First-principles data

## Sc4AuSnN (Cmcm)
r²SCAN results
occupation n_3d per Sc atom: 1.8
scandium 3d band centre (filled states only, Fermi level at zero): -2.15 eV
occupation n_5d per Au atom: 9.6
gold 5d band centre (filled states only, Fermi level at zero): -4.99 eV
occupation n_5s per Sn atom: 1.4
tin 5s band centre (filled states only, Fermi level at zero): -7.77 eV

## TaAs (I41md), +1% uniaxial strain along [001]
SevenNet-0+D3(BJ) (machine-learned potential) results
cell volume per atom: 17 Å^3/atom

## YLiGa (P63/mmc), at p = 4 GPa
r²SCAN results
lowest optical-branch frequency at the BZ center (negative for an imaginary mode): 68.76 cm⁻¹

## Ti3Ni2RhGa3 (P-62m)
r²SCAN results
electric field gradient V_zz at Ti: -1.19 ×10²¹ V/m²
η of the EFG at Ti: 0.39
Ti quadrupolar coupling constant C_Q (absolute value): 7.13 MHz
highest ν_NQR(Ti): 1.50 MHz
electric field gradient V_zz at Ni: 3.89 ×10²¹ V/m²
η of the EFG at Ni: 0.00

## FeRh2Se4 (C2/m)
r²SCAN results
rigidity modulus: 36.9 GPa
Young's modulus of elasticity: 95.9 GPa
Poisson's ratio ν: 0.30
density: 7.18 g/cm³
B: 76.4 GPa
universal elastic anisotropy (A_U): 0.96

## MoPO4 (Cmcm)
r2SCAN+U results
hole effective mass along b: 3.8 m₀
effective hole mass parallel to a: 4.9 m₀
c-axis hole effective mass: 5.3 m₀

## Mg2ZnSeS2 (Cmc21), Se vacancy
DD-RSH-CAM results
charge-state transition level (+2/0) referenced to the VBM: 2.68 eV
charge-state transition level (+2/0) under the CBM: 2.01 eV
charge-state transition level (0/-1) referenced to the VBM: 4.31 eV
charge-state transition level (0/-1) under the CBM: 0.38 eV
charge-state transition level (-1/-2) referenced to the VBM: 4.48 eV
charge-state transition level (-1/-2) under the CBM: 0.21 eV

## BaBiBSe4 (P21/m)
r2SCAN+rVV10 shifted to the HSE06 gap results
refractive index n for 589 nm light polarised almost normal to the a–b plane: 3.32
n(589 nm) at 6° from the a axis: 3.54
RI at 589 nm (along b): 3.67

## WFeIr2 (I4/mmm)
r²SCAN results
volume magnetization μ_0M: 0.57 T
DOS spin polarization at E_F: -18 %

## Ti2Ir2In (P4/mbm), recoil-free γ-ray resonance absorption by iridium-193
r²SCAN results
Ir isomer shift relative to Ir metal: 1.42 mm/s

## Er2Cu(SO4)2(TeO3)2 (P-1)
r2SCAN+U results
largest sphere-integrated spin magnetic moment (4f moments omitted): 0.72 Bohr magnetons

## ZrTa2W3 (P4/mmm), in the ZrTa2Nb3 lattice
PBEsol results
ρ_0 × λ (∥ c): 14.39 10⁻¹⁶ Ω m²

## HfSiO4 (I41/amd), vacancy of Si next to interstitial H
HSE06 results
remark: the host may rearrange around v_Si–H_i(0)
M_tot (q = 0): 1 Bohr magnetons

## CuAl2-type Fe2B
r2SCANh results
lattice parameter along the a axis: 5.088 Å
cell length c: 4.289 Å
expt.: a = 5.109, c = 4.25 Å (CuAl2 type)

## MgZn4Se3Te2 (R3m), +1% biaxial strain in the (0001) plane
PET-OMat-S (machine-learned potential) results
lowest optical-branch frequency at the BZ center (negative for an imaginary mode): 32.08 cm⁻¹

## Chevrel-phase Mo3Se4, 600 K
r²SCAN results
50% quantile of the κ_L-weighted phonon frequency distribution: 30 cm⁻¹
90% quantile of the κ_L-weighted phonon frequency distribution: 61 cm⁻¹

## CuGaCl4 (P-42c)
r²SCAN results
remark: signs depend on the cell's orientation
SHG coefficient d14: -0.28 pm/V

## Rb3Ba2NpO6 (C2/m)
r²SCAN results
effective DOS N_v (T = 300 K): 8e+20 cm⁻³
separation of the two highest valence bands in the VBM spin channel: 0.50 eV
energy distance to the opposite-spin VBM: 2.00 eV

## a-HfO2/FeW interface
r²SCAN results
remark: a learned potential made the glass; this method failed a lab check: effective work function on HfO₂
gate electrode EWF: 3.910 eV

## BaZn3V2O8(OH)2 (R-3m), F dopant on an O site, 18h site at (0.16, 0.84, 0.56), under the most favorable growth conditions for the defect
r2SCAN with HSE06 band edges results
remark: further charges may be stable; By its imaginary polar vibration the perfect crystal would distort at 0 K, and these numbers are for the undistorted form
formation energy with the Fermi level at midgap: 0.35 eV

## In2Se3 (Imm2), In-on-Se antisite, 2a site (0, 0, 0.28), most favorable growth conditions for the defect
r2SCAN+rVV10 with HSE06 band edges results
remark: further charges may be stable
formation energy with the Fermi level at midgap: 1.17 eV

## Ca5Sb2Te2 (C2/m), neutral Ca vacancy
r²SCAN results
change in total supercell magnetisation on introducing a vacancy: 1.99 Bohr magnetons

## La3SiO (Pnma)
r²SCAN results
remark: the magnetic order is undecided
largest site-resolved magnetic moment: 0.10 Bohr magnetons
volume magnetization μ_0M: 0.08 T
absolute value of the spin polarization at E_F: 6 %

## cubic PaN(111) on W(110) [Im-3m], coincidence cell 2
r2SCAN+rVV10 results
work of separation W_sep: 4.42 J/m^2
minimum distance across the interface d_min: 2.74 Å
work function difference (PaN minus W): -1.65 eV

## NiMn2Se4 (C2/m)
r²SCAN results
elastic constant C11: 107 GPa
elastic constant C12: 45.7 GPa
elastic constant C13: 42.2 GPa
elastic constant C22: 110 GPa
elastic constant C23: 45.3 GPa
elastic constant C33: 110 GPa

## Pt2SbTe2 (P63/mmc)
r2SCAN+rVV10 results
DOS(E_F) (with SOC): 0.34 per eV per atom

## Dy2Te4O11 (C2/c)
r²SCAN results
elastic constant C11: 167 GPa
elastic constant C12: 36.1 GPa
elastic constant C13: 44.2 GPa
elastic constant C22: 128 GPa
elastic constant C23: 44.4 GPa
elastic constant C33: 80.5 GPa

## NiCoGeO4 (P4122)
r2SCAN+U results
E_f: -1.6 eV atom⁻¹

## Ca4PdPt3 (P4/mmm)
r²SCAN results
resistivity × MFP, worst axis: 42.8 ×10⁻¹⁶ Ω m²

## Mg4Sb2O9 (P-3c1), native O interstitial, growth conditions most conducive to defect formation
r2SCAN with HSE06 band edges results
formation energy with the Fermi level at midgap: 3.38 eV

## KCaAl2F9 (C2221)
HSE06 results
calculated band gap E_g: 9.8 eV

## K2PdTeSe (Imm2)
HSE06 with spin-orbit coupling results
HSE06 spin-splitting energy ΔE at the CBM: 67 meV
E_g (HSE06+SOC): 1.03 eV
fraction of the valence-band-edge spin texture along a single axis (HSE06): 99 %
HSE06 spin splitting at the valence band maximum: 114 meV
linear-in-k spin-splitting parameter of the valence band edge from HSE06: 0.64 eV Å
E_g^dir − E_g (HSE06+SOC): 0.98 eV